{"compound": "NaAlS2", "space_group": "R-3m", "system": "on the lattice of AgAlS2", "method": "r2SCAN", "remark": "doubtful", "reciprocal of the direction-averaged inverse hole effective mass [m₀]": 0.805}
{"compound": "Mg₂₀PdZr₉O₄₀", "space_group": "C2/m", "method": "r2SCAN", "crystal density [g/cc]": 3.81, "formation energy with respect to competing phases [meV atom⁻¹]": 109, "cohesive energy Ec [eV per atom]": 5.96}
{"compound": "orthorhombic CoTe2", "space_group": "Pnnm", "method": "r2SCAN+SOC", "spin magnetization [T]": 0.17}
{"compound": "Bi₂SbGaTe₆", "space_group": "R3m", "method": "r2SCAN+D3(BJ)-ATM", "average volume per atom [Å³ per atom]": 32.6}
{"compound": "Ba₂ZnRhO₆", "space_group": "Fm-3m", "method": "r2SCAN", "calculated band gap [eV]": 0.49}
{"compound": "Au₃Pt", "space_group": "I4/mmm", "method": "r2SCAN+SOC", "calculated band gap [eV]": 0.00}
{"compound": "HfZr3CN2", "space_group": "Imm2", "system": "on the lattice of HfNb3CN2", "method": "r2SCAN+SOC", "density of states N(E) averaged over approximately EF ± 0.2 eV [states/eV per atom]": 0.593}
{"compound": "GdTiO₃Cl", "space_group": "C2/m", "method": "r2SCAN+U", "remark": "the magnetic order is undecided", "site magnetic moment (max.) [μB]": 6.82, "μ_0M_s [T]": 0.00, "energy advantage of parallel spin alignment over the best alternative arrangement [meV per magnetic atom]": 0.0}
{"compound": "SrPd₂P", "space_group": "Pnma", "method": "r2SCAN", "interband imaginary permittivity ε″ at 3 eV": 12, "interband imaginary permittivity ε″ at 5 eV": 5.8}
{"compound": "MgSnO₃", "space_group": "R3c", "system": "temperature: 300, grain: 20", "method": "r2SCAN", "κL along c at 300 K (r2SCAN-BTE) [W m⁻¹ K⁻¹]": 20.51, "experiment": "MgSnO3 (phase not stated): thermal conductivity = 7.61 W/(m K) (317.3 K, bulk density 5.18 g/cm3, water absorption 0.26%)"}
{"compound": "CaCuSF", "space_group": "P4/nmm", "system": "missing fluorine atom, in the growth regime where the defect forms most readily", "method": "r2SCAN with HSE06 band edges", "ΔHf (EF = E_VBM + Eg/2) [eV]": 1.93}
{"compound": "cubic antiperovskite Ca₃GeO", "system": "electron carriers", "method": "HSE06+SOC", "peak τ-scaled power factor σS²/τ at 300 K [×10¹⁰ W/(m K² s)]": 4.7, "peak τ-scaled power factor σS²/τ at 600 K [×10¹⁰ W/(m K² s)]": 12, "peak τ-scaled power factor σS²/τ at 900 K [×10¹⁰ W/(m K² s)]": 22}